First-principles data

1. ZrGa2/H-terminated diamond(110) contact: r2SCAN with HSE06 band edges (remark: this method failed its lab check) Ec − EF at the interface 4.96 eV, EF − Ev at the interface 0.33 eV
2. SrCa2Ag3 in P4/mmm: r2SCAN ρ × λ (worst axis) 12.5 ×10⁻¹⁶ Ω m²
3. orthorhombic InAuAg14 in Amm2: r2SCAN DOS(EF) (with SOC) 0.26 per eV per atom
4. Sc4ZrO in C2/m: r2SCAN atomic volume 19.8 Å^3/atom
5. TlCrF4 in C2/c: r2SCAN+U nearest-neighbour Cr–F distance 1.88 Å, nearest-neighbour Tl–F distance 2.63 Å
6. trigonal SnLiKCl6 in P-31c: r2SCAN+rVV10 shifted to the HSE06 gap long-wavelength index of refraction 1.70, clamped-ion dielectric permittivity ε(∞) 2.88, refractive index n (λ = 589 nm) 1.73, long-wavelength refractive-index anisotropy 0.012, double refraction for 589 nm light 0.015, Abbe value 35
7. tetragonal ZnLi2SiS4 in I-42m: r2SCAN+SOC formation energy -1.17 eV per atom
8. triclinic CoY6I10 in P-1: r2SCAN+rVV10 effective mass mn* for electrons 19° away from [10−1] 8.4 m_e, effective mass mn* for electrons 13° away from [1−11] 9.1 m_e, conduction-band effective mass 17° off the ac-plane normal 21 m_e
9. Na2TeO4 in Pbcn, holes: HSE06+SOC (remark: The holes are so heavy that they may hop rather than move in bands, which the calculation assumes) thermoelectric power at 600 K and a carrier density of 1e+18 cm⁻³ 784 μV/K, thermoelectric power at 600 K and a carrier density of 1e+19 cm⁻³ 586 μV/K, thermoelectric power at 600 K and a carrier density of 1e+20 cm⁻³ 388 μV/K, thermoelectric power at 600 K and a carrier density of 1e+21 cm⁻³ 195 μV/K
10. tetragonal Pd6LaTe2 in I4mm: r2SCAN atomic volume 20.4 Å^3/atom
11. monoclinic ScAgSrS3 in P21/m, holes in the valence band: r2SCAN+SOC (remark: The undoped crystal's own electrons and holes change the coefficient by 10 μV/K or more up to 10¹⁸ per cm³ at 900 K, and the second set's often at heavier doping and lower temperature too. Those values hang on the gap, and on giving electrons and holes the same relaxation time. r2SCAN usually makes a gap too narrow. HSE06 gives these bands a gap of 1.61 eV) thermoelectric power at 600 K and a carrier density of 1e+18 cm⁻³ 615 μV/K, thermoelectric power at 600 K and a carrier density of 1e+19 cm⁻³ 418 μV/K, thermoelectric power at 600 K and a carrier density of 1e+20 cm⁻³ 225 μV/K, thermoelectric power at 600 K and a carrier density of 1e+21 cm⁻³ 54 μV/K
12. mullite-type Al2Fe2Bi2O9: Boltzmann equation in r2SCAN+U relative coherence contribution to the lattice thermal conductivity at 300 K (r2SCAN+U) 7.3 %, r2SCAN+U average phonon linewidth-to-frequency ratio at 300 K 1.7 %
13. monoclinic RuNiLaSrO6 in Pc: r2SCAN+U isochoric specific heat capacity (298 K) 0.416 J g⁻¹ K⁻¹
14. tetragonal Zn5AgPt4 in P4/mmm: r2SCAN ratio of absorption cross-section to particle volume for a small sphere suspended in water at wavelengths of 400 to 700 nm 22 μm²/μm³, ratio of absorption cross-section to particle volume for a small sphere suspended in water at wavelengths of 700 to 1350 nm 4.9 μm²/μm³
15. rhombohedral MoWS4 in R-3m: r2SCAN+rVV10 rigidity modulus 36 GPa, Young's modulus E 88 GPa
16. triclinic MnHg2CsI8 in P-1: r2SCAN+U+rVV10 EFG tensor eigenvalue Vzz for Cs -6.09 ×10²¹ V/m², asymmetry parameter of the electric field gradient at Cs 0.87, abs(CQ) for Cs 0.505 MHz, highest-frequency Cs NQR line 0.099 MHz, EFG tensor eigenvalue Vzz for Mn 0.31 ×10²¹ V/m²